Formula & Space group & Functional & Result \\
\hline
RbMnCrSe$_3$ & P2$_1$/m, No. 11 & r²SCAN+rVV10 & conduction-band effective mass along b 3.4 m0; effective electron mass at 3° to the ab-plane normal 11 m0; effective electron mass at 3° to the a direction 36 m0 \\
Tb$_3$CuGeSe$_7$ & P6$_3$, No. 173 & r2SCAN & electron effective mass in the ab plane 0.72 m0; m$_e$*[001] 0.35 m0 \\
ordered SrSn$_{0.5}$Ge$_{0.5}$Te$_2$ & P2/m, No. 10 & r²SCAN+rVV10 & conduction-band effective mass along b 0.19 m0; electron mass parallel to the a-axis 0.23 m0; m$_e$* (⊥ ab) 1.4 m0 \\
LiTlPuBr$_6$ & P$\bar{3}$1c, No. 163 & r²SCAN+rVV10 & m$_e$*[001] 34 m0 \\